Calculated properties

With r2SCAN+rVV10, we obtain for C5H4ClIN4O [#14] an energy above hull of 242 meV/atom, a cohesive energy of 4.70 eV/atom, a density of 2.52 g/cm³ and a formation energy with spin-orbit coupling of -0.160 eV/atom.
With r²SCAN, we obtain for Sr2Pd3As5 [#72] a plasma frequency of 2.70 eV, a rms Fermi velocity of 3.60 ×10⁵ m/s, a resistivity times mean free path of 27.0 ×10⁻¹⁶ Ω m², a lowest plasma frequency of 1.95 eV, a highest plasma frequency of 3.52 eV and a resistivity times mean free path along best axis of 16.8 ×10⁻¹⁶ Ω m².